(10-14)-oriented rhombohedral Sc5N4 surface (R-3m) by r2SCAN → E_vac − EF 2.87 eV
(01-13)-oriented trigonal Ti4Be2C5 surface (P-3m1) by r2SCAN → E_vac − EF 4.40 eV
(11-20)-oriented rhombohedral Nb8InSb surface (R-3m) by r2SCAN → E_vac − EF 4.11 eV
Ag2Te2S (C2/m), (20-1) surface by r2SCAN+rVV10 → E_vac − EF 5.12 eV
(132)-oriented tetragonal Zr5Al13Ge2 surface (I4/m) by r2SCAN → E_vac − EF 3.99 eV
(010)-oriented orthorhombic La4AsP3 surface (Cmmm), terminated by La2P2 over La2AsP by r2SCAN+rVV10 → E_vac − EF 3.77 eV
(110)-oriented tetragonal Ti3NbRu4 surface (P4/mmm), 8.7 Å thick layer by PBEsol → E_vac − EF 4.61 eV
SrZn2In (R3m), (11-20) surface, 6.6 Å film by r2SCAN → E_vac − EF 3.43 eV
(11-1)-oriented monoclinic ZnPdGaO4 surface (C2/m), terminated by 2 O over PdGa by r2SCAN → E_vac − EF 5.89 eV
HoCu4In (F-43m), (111) surface, ending in 3 Cu over In by r2SCAN → E_vac − EF 4.23 eV
Sc3AlO (Cmcm), (001) surface, ending in Sc over O by r2SCAN → E_vac − EF 3.33 eV
(113)-oriented monoclinic Mg3ZnGa3 surface (C2/m) by r2SCAN → E_vac − EF 4.05 eV
(10-13)-oriented hexagonal CaLaGa4 surface (P6/mmm) by r2SCAN+rVV10 → E_vac − EF 3.64 eV
(100)-oriented tetragonal Ti2Ru surface (I4/mmm), 7.6 Å thick layer by r2SCAN → E_vac − EF 3.58 eV
(100)-oriented tetragonal Y5InTe4 surface (I4/m), 9.6 Å thick layer by optB86b-vdW → E_vac − EF 3.31 eV
(0001)-oriented rhombohedral NaSnS2 surface (R-3m), terminated by a half-occupied layer of Na over S by r2SCAN → E_vac − EF 1.38 eV
(20-1)-oriented monoclinic Y2Mn2B2C surface (C2/m), terminated by B over Mn by r2SCAN → E_vac − EF 4.35 eV
(10-1)-oriented monoclinic Sc3PdGa3 surface (C2/m) by r2SCAN → E_vac − EF 3.00 eV
(100)-oriented tetragonal CrMnIr2 surface (P4/mmm), terminated by MnIr over CrIr by r2SCAN → E_vac − EF 4.80 eV
(11-20)-oriented trigonal Hf6CN2 surface (P-31m), 5.6 Å thick layer by PBEsol → E_vac − EF 3.39 eV
Mg2ZnSi, (010) thin film, thickness: approx. 8 Å, indexing: ordered cell, substitution: Ca for outermost Mg by PBEsol → E_vac − EF 3.11 eV
(100)-oriented triclinic La2CP surface (P1), terminated by La over 2 P by r2SCAN → E_vac − EF 2.87 eV
(110)-oriented cubic PdSnSe surface (P2_13) by r2SCAN → E_vac − EF 5.10 eV
(100)-oriented tetragonal CaZrP surface (P4/nmm), 14.4 Å thick layer by LDA → E_vac − EF 3.54 eV
(211)-oriented tetragonal Co2B surface (I4/mcm) by r2SCAN → E_vac − EF 4.95 eV
paolovite (Pd2Sn), (101) facet, terminated by Pd over Sn and 2 Pd by r2SCAN → E_vac − EF 4.55 eV
(11-20)-oriented hexagonal Ba3SnN surface (P6_3/mmc), 7.6 Å thick layer by PBEsol → E_vac − EF 2.29 eV
HfZr2C3, (10-10) thin film, ~11 Å thick ({211} of the parent cubic lattice) by HSE06 → E_vac − EF 3.54 eV
Li2AuGe (F-43m), (100) surface, ending in LiAu over LiGe by r2SCAN → E_vac − EF 3.24 eV
(010)-oriented orthorhombic Y2CoSe surface (Cmcm) by r2SCAN → E_vac − EF 3.21 eV
(110)-oriented tetragonal Hf4PdCu surface (P4/mmm), 11.2 Å thick layer by HSE06 → E_vac − EF 3.79 eV
Sc3RhAl3Si2 (P-62m), (10-10) surface, 11.4 Å film by PBEsol → E_vac − EF 3.45 eV